## Mn3FeCo10 (space group Pm)
DFT-r2SCAN results
remark: doubtful
unit cell volume (14 atoms): 160.7 Å³
volume per atom: 11.48 Å³

## CaIn2TiO6 (space group Pnma, no. 62)
DFT-r2SCAN results
unit cell volume: 987.2 Å³
number of formula units Z: 8
volume per atom: 12.34 Å³

## CaAsN (space group Pnma, no. 62)
DFT-r2SCAN results
unit cell volume (Z = 4): 205.2 Å³
volume per atom: 17.10 Å³

## Au4InSb (space group R3, no. 146)
DFT-PBEsol results
unit cell volume (hexagonal axes, 18 atoms): 354.6 Å³
volume per atom: 19.70 Å³

## Mn2Co3In (space group P-3m1, no. 164)
MACE-MPA-0 (machine-learned potential) results
unit cell volume (12 atoms): 156.2 Å³

## PdCo3GeSi3 (space group R3, no. 146)
PET-OMat-S (machine-learned potential) results
unit cell volume (hexagonal axes): 290.7 Å³
number of atoms in the cell: 24
volume per atom: 12.11 Å³

## VW3N4 (space group P-6m2, no. 187)
DFT-PBEsol results
unit cell volume (8 atoms): 77.28 Å³

## α-vanadia (space group Pmmn, no. 59)
LAK results
unit cell volume (Z = 2): 179.6 Å³

## Mn3B4 (space group Immm, no. 71)
DFT-PBEsol results
unit cell volume (14 atoms): 108.1 Å³

## InAl3P4 (space group Pmm2, no. 25)
PBEsol+D3(BJ) results
unit cell volume: 170.6 Å³
number of atoms in the cell: 8

## NaTh2Si6N11 (space group P4bm)
DFT-r2SCAN results
unit cell volume (40 atoms): 487.2 Å³

## Fe3Al2B2 (space group Cmmm, no. 65)
SevenNet-0 (machine-learned potential) results
unit cell volume (Z = 2): 136.5 Å³
volume per atom: 9.752 Å³